First-principles data

| formula | symmetry | theory | result | experimental value |
|---|---|---|---|---|
| orthorhombic Mg2GeSiN4 | Pmn2_1 | r²SCAN | shear modulus G 92.7 GPa; elastic modulus (E) 236 GPa; Poisson coefficient 0.27; density 3.83 g/cm³; inverse volume compressibility 174 GPa; A_U 0.61 | - |
| cubic Sr6P3N | Ia-3 | r²SCAN | shear modulus G 16 GPa; elastic modulus (E) 42 GPa | - |
| orthorhombic Zr5Ru6Sb | Immm | r²SCAN | shear modulus G 82.1 GPa; elastic modulus (E) 216 GPa; Poisson coefficient 0.32; density 9.57 g/cm³; inverse volume compressibility 196 GPa; A_U 0.02 | - |
| Sr2Ag4Zn5 | Fmmm | r²SCAN | shear modulus G 22.2 GPa; elastic modulus (E) 59.3 GPa; Poisson coefficient 0.34; density 6.77 g/cm³; inverse volume compressibility 59.3 GPa; A_U 0.44 | - |
| monoclinic Cu2Si | C2/c | r²SCAN | shear modulus G 50.8 GPa; elastic modulus (E) 136 GPa; Poisson coefficient 0.34; density 7.16 g/cm³; inverse volume compressibility 131 GPa; A_U 1.1 | - |
| rhombohedral Ba3Er4O9 | R32 | r²SCAN | shear modulus G 55.7 GPa; elastic modulus (E) 144 GPa; Poisson coefficient 0.29; density 7.68 g/cm³; inverse volume compressibility 117 GPa; A_U 0.35 | - |
| ε1-tricopper germanide | - | r²SCAN | shear modulus G 52 GPa; elastic modulus (E) 140 GPa | - |
| double perovskite NaLa2RuO6 | - | r²SCAN | shear modulus G 55.4 GPa; elastic modulus (E) 143 GPa; Poisson coefficient 0.29; density 6.20 g/cm³; inverse volume compressibility 115 GPa; A_U 0.35 | - |
| monoclinic SrLaMgTaO6 | P2_1 | r²SCAN | shear modulus G 84 GPa; elastic modulus (E) 212 GPa | - |
| CdCl2-type CdBr2 | R-3m | r²SCAN+rVV10 | shear modulus G 10.6 GPa; elastic modulus (E) 27.3 GPa; Poisson coefficient 0.29; density 5.24 g/cm³; inverse volume compressibility 19.5 GPa; A_U 1.6 | density = 5192 kg/m³ (298 K) |
| Fe(H2PO4)2·2H2O | P21/c | r²SCAN+U+rVV10 | shear modulus G 25.0 GPa; elastic modulus (E) 64.3 GPa; Poisson coefficient 0.29; density 2.53 g/cm³; inverse volume compressibility 44.7 GPa; A_U 0.95 | - |
| rhombohedral Sc2AsS | R-3m | r²SCAN | shear modulus G 66 GPa; elastic modulus (E) 161 GPa | - |
| rhombohedral GeMoO2 | R-3m | r²SCAN | shear modulus G 83 GPa; elastic modulus (E) 211 GPa | - |
| rhombohedral ZrCo3B2 | R-3m | r²SCAN | shear modulus G 152 GPa; elastic modulus (E) 383 GPa; Poisson coefficient 0.26; density 7.98 g/cm³; inverse volume compressibility 262 GPa; A_U 0.20 | - |
| orthorhombic Ni5Ge3 | Cmmm | r²SCAN | shear modulus G 53.2 GPa; elastic modulus (E) 145 GPa; Poisson coefficient 0.37; density 9.04 g/cm³; inverse volume compressibility 180 GPa; A_U 0.31 | - |
| monoclinic Au2Al2Se3S | C2 | r²SCAN | shear modulus G 15.5 GPa; elastic modulus (E) 40.1 GPa; Poisson coefficient 0.30; density 6.30 g/cm³; inverse volume compressibility 32.0 GPa; A_U 2.5 | - |
| Cs2Sr2BiAsO6 | P21 | r²SCAN | shear modulus G 11 GPa; elastic modulus (E) 29 GPa | - |
| rhombohedral CaHgO2 | R-3m | r²SCAN | shear modulus G 17.0 GPa; elastic modulus (E) 47.4 GPa; Poisson coefficient 0.40; density 6.56 g/cm³; inverse volume compressibility 68.5 GPa; A_U 19 | - |
| trigonal TaCo3Ga2 | P-3m1 | r²SCAN | shear modulus G 95.6 GPa; elastic modulus (E) 248 GPa; Poisson coefficient 0.30; density 11 g/cm³; inverse volume compressibility 204 GPa; A_U 0.45 | - |
| K2SrCdSb2 | Pmc21 | r²SCAN+rVV10 | shear modulus G 16.3 GPa; elastic modulus (E) 40.7 GPa; Poisson coefficient 0.25; density 4.36 g/cm³; inverse volume compressibility 26.9 GPa; A_U 0.22 | - |
| tetragonal ScGa2Ge | P4/mmm | r²SCAN | shear modulus G 31.0 GPa; elastic modulus (E) 82.7 GPa; Poisson coefficient 0.34; density 6.15 g/cm³; inverse volume compressibility 84.0 GPa; A_U 0.08 | - |
| Zr6CuBi2 | P-62m | r²SCAN | shear modulus G 60.4 GPa; elastic modulus (E) 153 GPa; Poisson coefficient 0.27; density 8.46 g/cm³; inverse volume compressibility 109 GPa; A_U 0.11 | - |
| monoclinic LaCoZn | C2/m | r²SCAN | shear modulus G 18.4 GPa; elastic modulus (E) 49.7 GPa; Poisson coefficient 0.35; density 7.03 g/cm³; inverse volume compressibility 48.0 GPa; A_U 3.4 | - |
| monoclinic Cr2Pd4Au3 | C2/m | r²SCAN | shear modulus G 53.1 GPa; elastic modulus (E) 143 GPa; Poisson coefficient 0.35; density 13.1 g/cm³; inverse volume compressibility 157 GPa; A_U 0.92 | - |